## ordered Ga₀.₅Al₀.₃₇₅In₀.₁₂₅As₀.₇₅P₀.₂₅ [Cm]
PET-OMAD-S (machine-learned potential) results
unit cell volume: 728.9 Å³
number of atoms in the cell: 32

## Mn2VGa3 [P4/mmm]
PET-OMat-S (machine-learned potential) results
unit cell volume (6 atoms): 81.80 Å³

## AgPt₂Y [I4/mmm]
r²SCAN+SOC results
unit cell volume: 144.5 Å³
number of formula units Z: 2

## VNbY₂O₈ [I4̄m2]
r²SCAN results
unit cell volume: 335.0 Å³
number of formula units Z: 2

## Ni₃CoSi₈ [Pmmm]
GGA-PBEsol results
unit cell volume: 153.4 Å³
number of atoms in the cell: 12

## ordered GaP₀.₂As₀.₆Sb₀.₂ [R3m]
r²SCAN results
unit cell volume (hexagonal axes): 702.1 Å³
number of atoms in the cell: 30
volume per atom: 23.40 Å³

## NbTaNa₂O₆ [P4mm]
r²SCAN results
unit cell volume: 123.8 Å³
number of formula units Z: 1

## GeW2AsSe4 [P-6]
r²SCAN results
unit cell volume (Z = 6): 1118 Å³
volume per atom: 23.30 Å³

## La2PoTe [P4/mmm]
GGA-PBEsol results
unit cell volume (Z = 1): 135.3 Å³

## GaInSrO₄ [P2/c]
r²SCAN results
unit cell volume: 198.9 Å³
number of atoms in the cell: 14

## BaNaP₃O₉ [P2₁2₁2₁]
vdW-DF2 results
unit cell volume: 826.6 Å³
number of atoms in the cell: 56

## Zr10Ga6N [P-31m]
r²SCAN results
unit cell volume: 323.0 Å³
number of formula units Z: 1